According to a learned potential, quasi-harmonic to first order, at constant pressure, on a structure that the potential relaxed and DFT didn't, NiAs-type vanadium monophosphide (VP) has a constant-pressure heat capacity at 300 K from a machine-learning potential of 42.4 J/(mol K).
According to PBEsol, quasi-harmonic to first order, at constant pressure, with the electrons' part, if any, Ti2Sn intermetallic (P6_3/mmc, #194) has a molar heat capacity Cp at 300 K using the PBEsol functional of 72.6 J/(mol K).
At the DFT-PBEsol level, L12 Pd3Sn (Pm-3m, #221) (remark: doubtful: differences from other cells or methods may come from unequal k-meshes, smearings or other settings) shows an average linear thermal expansion coefficient at 300 K of 12.05 ppm/°C, an average Grüneisen parameter at 300 K of 2.557, a constant-pressure heat capacity (Cp) at 300 K of 98.80 J/(mol K) and a S at 298.15 K of 151.48 J/(mol K). In the lab, Pd3Sn (Pm-3m) shows a linear thermal expansion coefficient of 12.8 10⁻⁶/K (293 K).
According to PET-OMAD, anharmonic (SCPH), at 300 K (on a structure that the potential relaxed and DFT didn't), SrCa2Tl (I-4) (temperature: 300) has a SCPH atomic volume at 300 K using a machine learning interatomic potential of 37.41 Å³ per atom and a vibrational entropy at 300 K by SCPH in a learned potential of 191.2 J/(mol K).
At the r2SCAN+rVV10, harmonic, at constant volume level, cesium rubidium platinum phosphide (CsRbPtP2) (Cmcm, #63) (element: Rb) shows a harmonic heat capacity at 298 K by r2SCAN of 117.0 J/(mol K).
At the DFT-PBEsol level, InAl2NAs2 (I-4m2, #119) shows a softest optical mode frequency at q = 0 (negative if unstable) of 53.34 cm-1, an average linear thermal expansion coefficient at 300 K of 5.314 ppm/°C, an average Grüneisen parameter at 300 K of 0.686, a constant-pressure heat capacity (Cp) at 300 K of 131.22 J/(mol K) and a S at 298.15 K of 166.14 J/(mol K).
According to PBEsol, harmonic, ε-titanium dihydride (TiH2) (element: H) has a PBEsol first phonon gap edge ratio (upper/lower, 1 if gapless) of 3.15, a zero-point vibrational energy calculated with PBEsol of 171.4 meV per atom, a PBEsol vibrational entropy S_vib at 298 K of 26.4 J/(mol K), a harmonic Cv(298 K) from PBEsol of 26.7 J/(mol K), a H-projected mean phonon frequency from PBEsol of 1261 cm-1 and a 1D u_rms (H, 298 K, PBEsol) of 0.132 Å. In experiments on it, the standard entropy is 29.7 J/(mol K) (298.15 K) and the heat capacity is 30.3 J/(mol K) (298.15 K).
According to DFT-PBEsol, In4P3Bi (P-43m, #215) has a softest optical mode frequency at q = 0 (negative if unstable) of 45.02 cm-1, an average linear thermal expansion coefficient at 300 K of 4.947 ppm/°C, an average Grüneisen parameter at 300 K of 0.602, a constant-pressure heat capacity (Cp) at 300 K of 186.56 J/(mol K) and a S at 298.15 K of 298.08 J/(mol K).
According to PBEsol, quasi-harmonic to first order, at constant pressure, with the electrons' part, if any, samarium hafnium nitride (SmHfN2) (R-3m, #166) has a molar heat capacity Cp at 300 K using the PBEsol functional of 83.6 J/(mol K).
According to DFT-PBE, InAs (indium(III) arsenide) has an average linear thermal expansion coefficient at 300 K of 6.487 ppm/°C, an average Grüneisen parameter at 300 K of 0.706, a constant-pressure heat capacity (Cp) at 300 K of 47.96 J/(mol K) and a S at 298.15 K of 79.92 J/(mol K). As measured, it has a linear thermal expansion coefficient of 4.68 10⁻⁶/K, a Grüneisen parameter of 0.54 (298 K), a heat capacity of 47.78 J/(mol K) (cubic) and a standard entropy of 75.7 J/(mol K) (single crystal, 298 K).
At the DFT-PBEsol level, Mo (molybdenum) shows an average linear thermal expansion coefficient at 300 K of 4.966 ppm/°C, an average Grüneisen parameter at 300 K of 1.638, a constant-pressure heat capacity (Cp) at 300 K of 23.79 J/(mol K) and a S at 298.15 K of 28.77 J/(mol K). Measurements on it find a linear thermal expansion coefficient of 5 10⁻⁶/K (bcc, 273 to 373 K), a Grüneisen parameter of 1.6 (bcc, 293 K), a heat capacity of 24.1 J/(mol K) and a standard entropy of 29 J/(mol K) (cubic, 298 K).
According to r2SCAN, harmonic, at constant volume, Li2TiO3 (Imm2) has a harmonic heat capacity at 298 K by r2SCAN of 109.8 J/(mol K). Experimentally, Li2TiO3 (C2/c) has a heat capacity of 109.9 J/(mol K) (298.15 K).